DFT results

Calculations on the v$_{\mathrm{Sn}}$ defect in Be$_2$SnGeP$_4$ in No. 82 with HSE06 yield a double donor level (2+/+) above E$_v$ of 0.06 eV, a double donor level (2+/+) below E$_c$ of 1.57 eV, a donor level (+/0) above E$_v$ of 0.52 eV and a donor level (+/0) below E$_c$ of 1.11 eV.
Calculations on the O$_{\mathrm{i}}$ defect in hexagonal yttrium oxysulfide in No. 164 with r²SCAN with HSE06 band edges yield a double donor level (2+/+) above E$_v$ of 0.04 eV, a double donor level (2+/+) below E$_c$ of 4.09 eV, a donor level (+/0) above E$_v$ of 0.27 eV, a donor level (+/0) below E$_c$ of 3.87 eV, a transition level (0/2-) above E$_v$ of 1.63 eV and a transition level (0/2-) below E$_c$ of 2.51 eV.
With r²SCAN with HSE06 band edges, we obtain for the H$_{\mathrm{i}}$ defect in CdGaPS in No. 160 a transition level (+/-) above E$_v$ of 1.65 eV and a transition level (+/-) below E$_c$ of 0.48 eV.
With r²SCAN+rVV10 with HSE06 band edges, we obtain for the O$_{\mathrm{Sb}}$ defect in Ba$_3$Sr$_3$Sb$_2$N$_2$ in No. 194 (site 2a: 0 0 0) (remark: further charges may be stable) a donor level (+/0) above E$_v$ of 0.82 eV and a donor level (+/0) below E$_c$ of 0.52 eV.
With HSE06, we obtain for the v$_{\mathrm{Zn}}$ defect in CsTbZnSe$_3$ in No. 63 (remark: 4f levels left out) a transition level (2+/0) above E$_v$ of 0.33 eV, a transition level (2+/0) below E$_c$ of 2.65 eV, a transition level (0/2-) above E$_v$ of 0.98 eV and a transition level (0/2-) below E$_c$ of 2.01 eV.
With HSE06, we obtain for Bi vacancy in Ca2BiVO6 in Cmc21 a double donor level (2+/+) above E$_v$ of 0.44 eV, a double donor level (2+/+) below E$_c$ of 3.76 eV, a donor level (+/0) above E$_v$ of 1.19 eV, a donor level (+/0) below E$_c$ of 3.01 eV, a triple acceptor level (2-/3-) above E$_v$ of 1.85 eV and a triple acceptor level (2-/3-) below E$_c$ of 2.35 eV.
Calculations on the W$_{\mathrm{Ta}}$ defect in AgTaS$_3$ in No. 63 with r²SCAN with HSE06 band edges yield a donor level (+/0) above E$_v$ of 0.33 eV and a donor level (+/0) below E$_c$ of 0.06 eV.
Calculations on the Mg$_{\mathrm{Si}}$–K$_{\mathrm{i}}$ center in α-quartz silica in No. 154 with HSE06 (remark: the host may rearrange around Mg_Si–K_i(+1); Mg_Si–K_i(+1) may not be converged) yield a donor level (+/0) above E$_v$ of 2.22 eV and a donor level (+/0) below E$_c$ of 5.56 eV.
Calculations on electrons trapped by the film itself in glassy Al$_3$NO$_3$ (⟨…⟩ over sites) with HSE06 (remark: this method failed its lab check in oxides; a learned potential made the glass; often metastable) yield an acceptor level (0/-) above E$_v$ of 4.85 eV, an acceptor level (0/-) below E$_c$ of -0.28 eV, a transition level (0/2-) above E$_v$ of 4.51 eV and a transition level (0/2-) below E$_c$ of 0.06 eV.
With DD-RSH-CAM, we obtain for the H$_{\mathrm{i}}$ defect in IrSbTe in No. 198 a donor level (+/0) above E$_v$ of 1.01 eV and a donor level (+/0) below E$_c$ of 0.03 eV.
Calculations on the Fe$_{\mathrm{Cd}}$ defect in HgCdS$_2$ in No. 31 with r²SCAN+rVV10 with HSE06 band edges yield a donor level (+/0) above E$_v$ of 0.93 eV and a donor level (+/0) below E$_c$ of 0.31 eV.
With HSE06, we obtain for C on O's site in BaSi2O5 in C2/c (site 8f at 0.24 0.44 0.78) a double donor level (2+/+) above E$_v$ of 1.54 eV, a double donor level (2+/+) below E$_c$ of 5.03 eV, a donor level (+/0) above E$_v$ of 3.55 eV, a donor level (+/0) below E$_c$ of 3.02 eV, an acceptor level (0/-) above E$_v$ of 3.68 eV and an acceptor level (0/-) below E$_c$ of 2.90 eV.